CoGeNa2O4 (Pmn21)
functional: r²SCAN+U
unit cell volume: 212.6 Å³
number of formula units Z: 2

AgCu2Rh (Fm-3m)
functional: DFT (PBEsol)
unit cell volume (Z = 4): 211.4 Å³

InO6Sc2Y (R3)
functional: DFT (LDA)
unit cell volume (hexagonal axes, Z = 3): 361.6 Å³

CNNb2 (Fd-3m)
functional: DFT (PBEsol)
unit cell volume (64 atoms): 691.3 Å³

Ag2O11Ta4 (R-3c)
functional: r²SCANh
unit cell volume (hexagonal axes): 1227 Å³
number of formula units Z: 6
volume per atom: 12.03 Å³

C2Nb5 (C2/c)
functional: DFT (r2SCAN)
unit cell volume (28 atoms): 414.7 Å³
volume per atom: 14.81 Å³

AgCo2Ni (P4mm)
functional: EAM (force field)
unit cell volume (4 atoms): 51.39 Å³

HfO8SnZr2 (Amm2)
functional: DFT (PBE)
unit cell volume (Z = 2): 278.8 Å³

AlBW2 (P63/mmc)
functional: DFT (r2SCAN)
unit cell volume (8 atoms): 108.4 Å³
volume per atom: 13.55 Å³

Pd2Si4TaV (P4/mmm)
functional: DFT (r2SCAN)
unit cell volume (8 atoms): 110.3 Å³

Mg3Ta3Au4 (P4/mmm)
functional: DFT (r2SCAN)
unit cell volume: 177.4 Å³
number of atoms in the cell: 10

Al2BIn2Sb5 (Imm2)
functional: PET-OMat-S (machine-learned potential)
unit cell volume (20 atoms): 595.2 Å³

CdGaInSe2Te2 (C2)
functional: DFT (PBEsol)
unit cell volume (Z = 2): 421.0 Å³

Rb2AgVCl6 (C2/m)
functional: r²SCAN+rVV10
unit cell volume: 531.2 Å³
number of formula units Z: 2

NbTa (Cmmm)
functional: revPBE
unit cell volume: 73.98 Å³
number of formula units Z: 2
volume per atom: 18.50 Å³

Sr3SnO (P63/mmc)
functional: r²SCAN+rVV10
unit cell volume: 275.5 Å³
number of formula units Z: 2
volume per atom: 27.55 Å³

6H-Ba3NiO9Ru2
functional: r²SCAN+U
unit cell volume (30 atoms): 406.2 Å³

Fe2Pt (Cmmm)
functional: DFT (PBEsol)
unit cell volume: 153.2 Å³
number of formula units Z: 4
volume per atom: 12.77 Å³

AlIrMnTa (F-43m)
functional: HISS
unit cell volume: 222.5 Å³
number of atoms in the cell: 16

Fe4Pt (I4/mmm)
functional: DFT (PBEsol)
unit cell volume: 121.2 Å³
number of formula units Z: 2
volume per atom: 12.12 Å³

Hf3Ni4Zr (Pmm2)
functional: DFT (r2SCAN)
unit cell volume: 129.0 Å³
number of formula units Z: 1

Li4O7Ti3 (P1)
functional: r²SCAN+U
unit cell volume (Z = 1): 125.6 Å³
volume per atom: 8.970 Å³

AlGaIn3Pt (I212121)
functional: MACE-MPA-0 (machine-learned potential)
unit cell volume: 540.7 Å³
number of formula units Z: 4
volume per atom: 22.53 Å³

AlCNSi (P3m1)
functional: DFT (r2SCAN)
unit cell volume: 41.56 Å³
number of atoms in the cell: 4